DFT (r2SCAN) predicts that tetragonal LaScPd in P4/nmm has an interband ε2 (0.5 eV) of 43, an interband ε2 (0.75 eV) of 21, an interband ε2 (1 eV) of 22, an interband ε2 (1.25 eV) of 24, an interband ε2 (1.5 eV) of 20 and an interband ε2 (2 eV) of 20.
DFT (r2SCAN) predicts that V2MoGe in P42/mmc has an interband ε2 (3 eV) of 24 and an interband ε2 (5 eV) of 9.4.
DFT (r2SCAN) gives orthorhombic Mg₄PdGa₂ in Cmmm an interband ε2 (3 eV) of 11 and an interband ε2 (5 eV) of 4.4.
DFT (r2SCAN) gives tetragonal YRhSi₃ in I4mm an interband ε2 (3 eV) of 17 and an interband ε2 (5 eV) of 8.6.
DFT (r2SCAN) predicts that orthorhombic Zr₃Pt₃Zn₂Al in Amm2 has an interband ε2 (0.5 eV) of 68, an interband ε2 (0.75 eV) of 45, an interband ε2 (1 eV) of 23, an interband ε2 (1.25 eV) of 17, an interband ε2 (1.5 eV) of 21 and an interband ε2 (2 eV) of 28.
DFT (r2SCAN) gives tetragonal Y₄Ag₃Al in P4/mmm an interband ε2 (3 eV) of 8.9 and an interband ε2 (5 eV) of 4.6.
DFT (r2SCAN) predicts that rhombohedral Pd₂AuGe₄ in R-3m has an interband ε2 (0.5 eV) of 80, an interband ε2 (0.75 eV) of 47, an interband ε2 (1 eV) of 33, an interband ε2 (1.25 eV) of 32, an interband ε2 (1.5 eV) of 25 and an interband ε2 (2 eV) of 23.
DFT (r2SCAN) gives rhombohedral LaAuAl₄Ge₂ in R-3m an interband ε2 (3 eV) of 15 and an interband ε2 (5 eV) of 9.9.
DFT (r2SCAN) gives hexagonal FeNi₆Zn₂ in P-62m an interband ε2 (3 eV) of 11 and an interband ε2 (5 eV) of 7.1.
DFT (r2SCAN) gives tetragonal ordered Ta₀.₅Nb₂.₅Rh in P-4m2 an interband ε2 (3 eV) of 19 and an interband ε2 (5 eV) of 13.
DFT (r2SCAN) predicts that orthorhombic CuNiAsS₂ in Cmc2₁ has an interband ε2 (0.5 eV) of 34, an interband ε2 (0.75 eV) of 32, an interband ε2 (1 eV) of 24, an interband ε2 (1.25 eV) of 24, an interband ε2 (1.5 eV) of 18 and an interband ε2 (2 eV) of 16.
DFT (r2SCAN) predicts that orthorhombic Hf₄AgIn in Cmmm has an interband ε2 (3 eV) of 18 and an interband ε2 (5 eV) of 9.4.